r2SCAN run on LiAg2VO4 (I-4) finished: heat capacity Cv at 50 K = 49.6 J/(mol K), heat capacity Cv at 100 K = 83.2 J/(mol K), heat capacity Cv at 200 K = 131.2 J/(mol K), heat capacity Cv at 298 K = 156.8 J/(mol K), heat capacity Cv at 600 K = 185.6 J/(mol K), heat capacity Cv at 1000 K = 193.6 J/(mol K)
r2SCAN run on LaYIn3 (Cmcm) finished: energy above the convex hull = 30 meV atom⁻¹, cohesive energy (E_coh) = 3.68 eV/atom, Fermi-level density of states = 0.56 per eV per atom, band-structure Sommerfeld coefficient γ_band = 6.55 mJ/(mol K²), crystal density = 6.77 g/cc